1. orthorhombic Ni2GeSi (Pmn21): PET-OMat-S (machine-learned potential) volume of the conventional unit cell 102.9 Å³, number of formula units Z 2, volume per atom 12.87 Å³
2. trigonal LaScAl2O6 (P-3m1): GGA-PBEsol volume of the conventional unit cell (Z = 1) 117.8 Å³, volume per atom 11.78 Å³
3. monoclinic Mo3VSe7Te (Cm): r2SCAN+D3(BJ) volume of the conventional unit cell (Z = 2) 498.8 Å³
4. rhombohedral PbSnSe2 (R-3m): GGA-PBE volume of the conventional unit cell (hexagonal axes, Z = 3) 347.2 Å³
5. tetragonal Sn2HfPbO6 (P4mm): r²SCAN volume of the conventional unit cell (10 atoms) 139.2 Å³
6. trigonal In3Al3P2Sb4 (P3m1): PET-MAD-S 1.6 (machine-learned potential) volume of the conventional unit cell 347.6 Å³, number of atoms in the cell 12
7. rhombohedral ZnAlSbTe (R3m): r²SCAN volume of the conventional unit cell (hexagonal axes) 348.6 Å³, number of formula units Z 3, volume per atom 29.05 Å³
8. hexagonal Ta2VN3 (P-6): LAK volume of the conventional unit cell 65.99 Å³, number of atoms in the cell 6, volume per atom 11.00 Å³
9. tetragonal CoPd3Ni2Si3 (I-4m2): GGA-PBEsol volume of the conventional unit cell 252.1 Å³, number of atoms in the cell 18, volume per atom 14.01 Å³
10. cubic CaPd2Ga (Fm-3m): r²SCAN volume of the conventional unit cell 278.1 Å³, number of formula units Z 4
11. orthorhombic CaGeN2 (Pca21): HSE volume of the conventional unit cell 215.7 Å³, number of formula units Z 4, volume per atom 13.48 Å³
12. tetragonal LaIrAl5 (P4/mmm): DFT-LDA volume of the conventional unit cell (Z = 1) 131.2 Å³, volume per atom 18.74 Å³